IBr<sub>4</sub> (No. 1) was studied in r²SCAN+rVV10, where its mean Bader charge (I) equals 0.54 e and its mean Bader charge (Br) equals -0.13 e.

Within r²SCAN, LuNiAl (No. 189) is found to have a mean Bader charge (Lu) of 1.49 e, a mean Bader charge (Ni) of -2.19 e and a mean Bader charge (Al) of 0.70 e.

Within r²SCAN, Sr<sub>2</sub>Au<sub>4</sub>Zn<sub>3</sub>Ge (No. 115) is found to have a mean Bader charge (Sr) of 1.46 e, a mean Bader charge (Au) of -0.97 e, a mean Bader charge (Zn) of 0.31 e and a mean Bader charge (Ge) of 0.03 e.

Within r²SCAN, CsLu<sub>2</sub>Cu<sub>3</sub>Se<sub>5</sub> (No. 63) is found to have a mean Bader charge (Cs) of 0.78 e, a mean Bader charge (Lu) of 1.90 e, a mean Bader charge (Cu) of 0.37 e and a mean Bader charge (Se) of -1.14 e.

Within r²SCAN, ThPa2O7 (R-3m) is found to have a mean Bader charge (Th) of 2.77 e, a mean Bader charge (Pa) of 3.01 e and a mean Bader charge (O) of -1.26 e.

NiTa<sub>2</sub>Te<sub>2</sub>O<sub>10</sub> (No. 2) was studied in r²SCAN+U, where its mean Bader charge (Ni) equals 1.42 e, its mean Bader charge (Ta) equals 2.98 e, its mean Bader charge (Te) equals 2.48 e and its mean Bader charge (O) equals -1.23 e.

CaIr<sub>2</sub>Al<sub>9</sub> (No. 141) was studied in r²SCAN, where its mean Bader charge (Ca) equals 1.36 e, its mean Bader charge (Ir) equals -5.51 e and its mean Bader charge (Al) equals 1.07 e.

Y<sub>2</sub>TiIr<sub>4</sub>Ga<sub>3</sub> (No. 115) was studied in r²SCAN, where its mean Bader charge (Y) equals 1.84 e, its mean Bader charge (Ti) equals 1.44 e, its mean Bader charge (Ir) equals -1.51 e and its mean Bader charge (Ga) equals 0.31 e.

Within r²SCAN, La<sub>4</sub>PtAu<sub>3</sub> (No. 25) is found to have a mean Bader charge (La) of 1.50 e, a mean Bader charge (Pt) of -1.64 e and a mean Bader charge (Au) of -1.45 e.

Within r²SCAN, LaZn<sub>2</sub>P<sub>2</sub> (No. 164) is found to have a mean Bader charge (La) of 1.52 e, a mean Bader charge (Zn) of 0.56 e and a mean Bader charge (P) of -1.32 e.

Within r²SCAN+rVV10, Tl<sub>2</sub>ReBr<sub>2</sub>Cl<sub>4</sub> (No. 139) is found to have a mean Bader charge (Tl) of 0.78 e, a mean Bader charge (Re) of 1.70 e, a mean Bader charge (Br) of -0.48 e and a mean Bader charge (Cl) of -0.58 e.

NbCo3 (P63/mmc) was studied in r²SCAN, where its mean Bader charge (Nb) equals 1.16 e and its mean Bader charge (Co) equals -0.39 e.

Within r²SCAN, Heusler Ni<sub>2</sub>VAl is found to have a mean Bader charge (Ni) of -1.41 e, a mean Bader charge (V) of 1.07 e and a mean Bader charge (Al) of 1.74 e.

BaCr<sub>4</sub>Sb<sub>2</sub>O<sub>12</sub> (No. 87) was studied in r²SCAN+U, where its mean Bader charge (Ba) equals 1.70 e, its mean Bader charge (Cr) equals 1.89 e, its mean Bader charge (Sb) equals 3.04 e and its mean Bader charge (O) equals -1.28 e.

Within r²SCAN+rVV10, BN (Fmm2) is found to have a mean Bader charge (B) of 2.30 e and a mean Bader charge (N) of -2.30 e.

C<sub>8</sub>H<sub>20</sub>Br<sub>2</sub>N<sub>2</sub> (No. 14) was studied in r²SCAN+rVV10, where its mean Bader charge (C) equals 0.21 e, its mean Bader charge (H) equals 0.10 e, its mean Bader charge (N) equals -1.04 e and its mean Bader charge (Br) equals -0.76 e.

Within r²SCAN, Cu5SiSb (P4/mmm) is found to have a mean Bader charge (Cu) of 0.02 e, a mean Bader charge (Si) of 0.08 e and a mean Bader charge (Sb) of -0.16 e.

Within r²SCAN, SbO(AsO<sub>4</sub>) (No. 19) is found to have a mean Bader charge (Sb) of 3.19 e, a mean Bader charge (As) of 2.90 e and a mean Bader charge (O) of -1.22 e.

MgPd<sub>2</sub>In (No. 225) was studied in r²SCAN, where its mean Bader charge (Mg) equals 1.61 e, its mean Bader charge (Pd) equals -1.02 e and its mean Bader charge (In) equals 0.43 e.

CuAgAuAl (F-43m) was studied in r²SCAN, where its mean Bader charge (Cu) equals 0.20 e, its mean Bader charge (Ag) equals -0.48 e, its mean Bader charge (Au) equals -1.43 e and its mean Bader charge (Al) equals 1.72 e.

Tl<sub>2</sub>GaCl<sub>3</sub> (No. 71) was studied in r²SCAN+rVV10, where its mean Bader charge (Tl) equals 0.72 e, its mean Bader charge (Ga) equals 0.74 e and its mean Bader charge (Cl) equals -0.73 e.

Within r²SCAN, Hg<sub>6</sub>Ge<sub>2</sub>O<sub>7</sub> (No. 12) is found to have a mean Bader charge (Hg) of 0.58 e, a mean Bader charge (Ge) of 2.47 e and a mean Bader charge (O) of -1.20 e.

Li<sub>3</sub>BaFeN<sub>3</sub> (No. 148) was studied in r²SCAN, where its mean Bader charge (Li) equals 0.86 e, its mean Bader charge (Ba) equals 1.41 e, its mean Bader charge (Fe) equals 0.97 e and its mean Bader charge (N) equals -1.66 e.

Cs<sub>4</sub>CuSb<sub>2</sub>Br<sub>12</sub> (No. 12) was studied in r²SCAN+U+rVV10, where its mean Bader charge (Cs) equals 0.86 e, its mean Bader charge (Cu) equals 0.67 e, its mean Bader charge (Sb) equals 1.44 e and its mean Bader charge (Br) equals -0.58 e.

Within r²SCAN+U, MgCd<sub>2</sub>NpO<sub>6</sub> (No. 14) is found to have a mean Bader charge (Mg) of 1.77 e, a mean Bader charge (Cd) of 1.33 e, a mean Bader charge (Np) of 2.80 e and a mean Bader charge (O) of -1.20 e.

KTlAsSe<sub>3</sub> (No. 59) was studied in r²SCAN+rVV10, where its mean Bader charge (K) equals 0.82 e, its mean Bader charge (Tl) equals 0.57 e, its mean Bader charge (As) equals 0.53 e and its mean Bader charge (Se) equals -0.64 e.

Sc<sub>11</sub>Ag<sub>4</sub>In<sub>9</sub> (No. 65) was studied in r²SCAN, where its mean Bader charge (Sc) equals 1.42 e, its mean Bader charge (Ag) equals -1.46 e and its mean Bader charge (In) equals -1.08 e.

Au2 I8 K1 U1 (P-1, No. 2) was studied in r²SCAN+rVV10, where its mean Bader charge (K) equals 0.83 e, its mean Bader charge (Au) equals -0.02 e, its mean Bader charge (U) equals 1.95 e and its mean Bader charge (I) equals -0.34 e.

TaCoAl (No. 189) was studied in r²SCAN, where its mean Bader charge (Ta) equals 0.85 e, its mean Bader charge (Co) equals -2.31 e and its mean Bader charge (Al) equals 1.46 e.

CuC<sub>2</sub>O<sub>2</sub>N<sub>2</sub>H<sub>10</sub>Cl<sub>2</sub> (No. 2) was studied in r²SCAN+rVV10, where its mean Bader charge (N) equals -0.59 e, its mean Bader charge (H) equals 0.21 e, its mean Bader charge (Cu) equals 1.05 e, its mean Bader charge (C) equals 0.40 e, its mean Bader charge (O) equals -0.75 e and its mean Bader charge (Cl) equals -0.65 e.

C<sub>8</sub>H<sub>5</sub>N<sub>4</sub>NaO<sub>4</sub> (No. 2) was studied in r²SCAN+rVV10, where its mean Bader charge (Na) equals 0.90 e, its mean Bader charge (C) equals 0.78 e, its mean Bader charge (O) equals -1.24 e, its mean Bader charge (N) equals -1.29 e and its mean Bader charge (H) equals 0.60 e.

LaYRh<sub>4</sub> (No. 216) was studied in r²SCAN, where its mean Bader charge (La) equals 1.33 e, its mean Bader charge (Y) equals 1.67 e and its mean Bader charge (Rh) equals -0.75 e.